{"compound": "Ir3Ge4", "space_group": "Pnma", "method": "r2SCAN", "formation enthalpy [eV per atom]": -0.29}
{"compound": "Cu5MnO4", "space_group": "C2/m", "method": "r2SCAN+U", "formation enthalpy [eV per atom]": -0.89}
{"compound": "FeSb3", "space_group": "Im-3", "method": "r2SCAN", "formation enthalpy [eV per atom]": 0.05}
{"compound": "Ag8Zn2In", "space_group": "C2/m", "method": "r2SCAN", "formation enthalpy [eV per atom]": -0.03}
{"compound": "NaSc3Cl8 (sodium scandium chloride)", "space_group": "R-3m", "method": "r2SCAN+rVV10", "formation enthalpy [eV per atom]": -2.32}
{"compound": "Ti1−xRex (x = 0.5)", "space_group": "P63/mmc", "system": "random-alloy phase", "method": "r2SCAN", "remark": "The cell didn't keep the structure that is given, since the atoms of one kind of site moved 0.41 Å together, its atoms lie 0.37 Å (rms) from their sites and it was strained by 11%, so its values are those of a distorted form", "formation enthalpy [eV per atom]": -0.33}
{"compound": "intermetallic Cu4Au5Ga", "space_group": "P4/mmm", "method": "r2SCAN", "formation enthalpy [eV per atom]": -0.05}
{"compound": "Cs2SiCl4", "space_group": "Pnma", "method": "r2SCAN+rVV10", "formation enthalpy [eV per atom]": -1.76}
{"compound": "Cs2CdSnTe4 (cesium cadmium tin telluride)", "space_group": "C2/c", "method": "r2SCAN+rVV10", "formation enthalpy [eV per atom]": -0.80}
{"compound": "HgSb4S8", "space_group": "C2/c", "method": "r2SCAN+rVV10", "formation enthalpy [eV per atom]": -0.29}
{"compound": "Ti2NbSnS8 (titanium niobium tin sulfide)", "space_group": "P2/m", "method": "rVV10", "formation enthalpy [eV per atom]": -1.10}
{"compound": "SnZnCu2Se2S2", "space_group": "Pmn21", "method": "PET-MAD-S 1.6+D3(BJ) (machine-learned potential)", "formation enthalpy [eV per atom]": -0.54}
{"compound": "intermetallic Ca2HfNb3Ir4", "space_group": "C222", "method": "OFR2", "remark": "doubtful: it includes the strain energy of another functional's geometry", "formation enthalpy [eV per atom]": -0.59}
{"compound": "Y2CuAu3Si4 (yttrium copper gold silicide)", "space_group": "P-4m2", "method": "r2SCAN", "formation enthalpy [eV per atom]": -0.56}
{"compound": "half-Heusler IrZrAs", "method": "r2SCAN", "formation enthalpy [eV per atom]": -1.06}
{"compound": "intermetallic Zr4MnCu", "space_group": "P4/mmm", "method": "PBEsol", "formation enthalpy [eV per atom]": -0.07}